| Crystal | Method | ΔE vs. initial structure [eV] |
|---|---|---|
| Si: the Si(001) surface with 2 Br and 2 Si added, structure 12007f | PBEsol | -0.42 |